Calculated properties

[DFT (r2SCAN)] RbAcPdO3 (rubidium actinium palladium oxide) [C2/m, #12]: energy above the hull (EAH) = 0.0 meV/atom, cohesive energy of the solid = 4.94 eV/atom, density = 7.26 g/cc, formation energy with SOC = -2.129 eV/atom
[r2SCAN+rVV10] TlCuNpTe3 (thallium copper neptunium telluride) [Cmcm, #63]: energy above the hull (EAH) = 7 meV/atom, cohesive energy of the solid = 3.86 eV/atom, density = 8.05 g/cc, formation energy with SOC = -0.676 eV/atom
[r2SCAN+rVV10] Fr2SnTe2Se [C2/m, #12]: energy above the hull (EAH) = 3 meV/atom, density = 5.43 g/cc, formation energy with SOC = -0.916 eV/atom
[r2SCAN+rVV10] C16H14 [P21, #4]: energy above the hull (EAH) = 179 meV/atom, cohesive energy of the solid = 5.17 eV/atom, density = 1.27 g/cc
[r2SCAN+rVV10] C6H4Cl2CuN2 [P21/c, #14]: energy above the hull (EAH) = 283 meV/atom, cohesive energy of the solid = 4.88 eV/atom, density = 2.03 g/cc
[r2SCAN+rVV10] NpH2Br6 [Pnnm, #58]: energy above the hull (EAH) = 29 meV/atom, cohesive energy of the solid = 3.03 eV/atom, density = 4.73 g/cc, formation energy with SOC = -0.972 eV/atom
[DFT (r2SCAN)] KSeO3F [P-3m1]: energy above the hull (EAH) = 22 meV/atom, cohesive energy of the solid = 3.53 eV/atom, density = 2.47 g/cc
[DFT (r2SCAN)] K-Tl compound KTl [Cmce, #64]: energy above the hull (EAH) = 0.0 meV/atom, cohesive energy of the solid = 1.65 eV/atom, density = 5.04 g/cc, formation energy with SOC = -0.225 eV/atom; vs expt.: formation enthalpy -13.5 kcal/mol (298 K)
[DFT (r2SCAN)] Cs3Rb4Au5O2 (cesium rubidium gold oxide) [Immm, #71]: energy above the hull (EAH) = 22 meV/atom, cohesive energy of the solid = 2.65 eV/atom, density = 6.21 g/cc, formation energy with SOC = -0.632 eV/atom
[r2SCAN+rVV10] CsSmTe2 (cesium samarium telluride) [R-3m, #166] (remark: 4f levels left out): energy above the hull (EAH) = 0.0 meV/atom, density = 5.57 g/cc, formation energy with SOC = -1.668 eV/atom
[DFT (r2SCAN)] Ba5Bi2O10 (barium bismuth oxide) [Cc, #9]: energy above the hull (EAH) = 5 meV/atom, cohesive energy of the solid = 4.76 eV/atom, density = 6.69 g/cc, formation energy with SOC = -2.167 eV/atom
[DFT (r2SCAN)] Y2MoSiO8 [I-4]: energy above the hull (EAH) = 0.0 meV/atom, cohesive energy of the solid = 6.61 eV/atom, density = 5.12 g/cc
[r2SCAN+rVV10] C6H10S2 [P21/c, #14]: energy above the hull (EAH) = 161 meV/atom, cohesive energy of the solid = 4.23 eV/atom, density = 1.29 g/cc
[DFT (r2SCAN)] Cs3KAs2O5 [Cm]: energy above the hull (EAH) = 57 meV/atom, cohesive energy of the solid = 3.76 eV/atom, density = 4.16 g/cc
[r2SCAN+rVV10] CsCoS2 (cesium cobalt sulfide) [C2/m, #12]: energy above the hull (EAH) = 14 meV/atom, cohesive energy of the solid = 3.84 eV/atom, density = 3.89 g/cc
[r2SCAN+rVV10] LiTl2SbSe4 [I-4, #82]: energy above the hull (EAH) = 47 meV/atom, cohesive energy of the solid = 3.00 eV/atom, density = 6.05 g/cc, formation energy with SOC = -0.468 eV/atom
[r2SCAN+U] KCaMoF6 [P-31c]: energy above the hull (EAH) = 43 meV/atom, density = 3.03 g/cc
[r2SCAN+U] knebelite (MnFeSiO4): energy above the hull (EAH) = 0.0 meV/atom, density = 4.23 g/cc; vs expt.: density 4.249 g/cm³ (olivine, 298 K, X-ray diffraction)
[DFT (r2SCAN)] K2IrO4 [C2/m]: energy above the hull (EAH) = 3 meV/atom, cohesive energy of the solid = 4.17 eV/atom, density = 5.42 g/cc, formation energy with SOC = -1.305 eV/atom, cohesive energy including spin-orbit coupling = 4.08 eV/atom
[r2SCAN+rVV10] BaSrAs2 [P-62m]: energy above the hull (EAH) = 3 meV/atom, cohesive energy of the solid = 3.87 eV/atom, density = 4.69 g/cc
[r2SCAN+rVV10] Eu2GeSe4 [P21, #4]: energy above the hull (EAH) = 23 meV/atom, cohesive energy of the solid = 4.27 eV/atom, density = 6.03 g/cc; vs expt.: density 5.86 g/cm³ (α, monoclinic, 296 K, calculated from X-ray cell)
[DFT (r2SCAN)] half-Heusler ZrNiGe [F-43m, #216]: energy above the hull (EAH) = 0.0 meV/atom, cohesive energy of the solid = 5.60 eV/atom, density = 7.36 g/cc
[r2SCAN+rVV10] Na4Dy3ErSe8 (sodium dysprosium erbium selenide) [R-3m, #166]: energy above the hull (EAH) = 0.0 meV/atom, density = 5.75 g/cc
[r2SCAN+rVV10] C12H24N6O6S4 [P-1]: energy above the hull (EAH) = 119 meV/atom, cohesive energy of the solid = 4.38 eV/atom, density = 1.59 g/cc